GW (G0W0 from r²SCAN) gives the point defect S(F) in Ag₂H₂OFI (P2₁, monoclinic) (1 out of 4) a calculated gap between filled and empty levels of 1.255 eV.

LDA+U predicts that the neutral point defect Vac(O) in PbVAsO₆ (P312, trigonal) (calculated in a cell of 27 atoms) has a calculated gap between filled and empty levels of 0.804 eV.

PBEsol predicts that Ba₃TiFe₂O₉ (P3̄m1, trigonal) (remark: doubtful: the moment doesn't fit the electron count, so bands are partly filled on this k-mesh) has a calculated gap between filled and empty levels of 0.000 eV.

vdW-DF2 gives H₆Cu₃ZnO₆Cl₂ (P3̄m1, trigonal) a calculated gap between filled and empty levels of 0.353 eV.

r2SCAN gives the point defect N(O) (5-fold site) in Sr₂NiPoO₆ (C2/m, monoclinic) (1 out of 18) a calculated gap between filled and empty levels of 0.000 eV.

PBEsol gives Pb substituting for As in TaNb5AsP5 (P1) (1 in 4) a calculated gap between filled and empty levels of 0.000 eV.

HISS predicts that the neutral point defect Clᵢ in InSbCl₆ (P312, trigonal) (calculated in a cell of 24 atoms) has a calculated gap between filled and empty levels of 1.982 eV, a net spin moment of the cell of 1 μB and a largest spin moment on one atom of 0.514 μB.

PBEsol gives the point defect Ge(Al) in AlVO₄ (P2/c, monoclinic) (1 out of 4) a calculated gap between filled and empty levels of 0.000 eV.

PBEsol gives In₇GaSb₈ (Pmm2, orthorhombic) a calculated gap between filled and empty levels of 0.000 eV.

vdW-DF3-opt1 gives the point defect C(Se) in PbSe₂ (I4/mcm, tetragonal) (with 25% carbon) a calculated gap between filled and empty levels of 0.000 eV.

rVV10 gives Mg substituting for Ge in orthorhombic CuGeO3 (Pmma) (1 in 6) (remark: not the ground state) a calculated gap between filled and empty levels of 0.024 eV.

HSE06 predicts that Ge substituting for Bi in LaGaSbBi (P21) (1 in 8) has a calculated gap between filled and empty levels of 0.000 eV.

LDA gives the neutral point defect V(Se) (site 4 of 4) in Hf₃Sn₂S₂Se₈ (P3̄m1, trigonal) (calculated in a cell of 45 atoms) a calculated gap between filled and empty levels of 0.000 eV.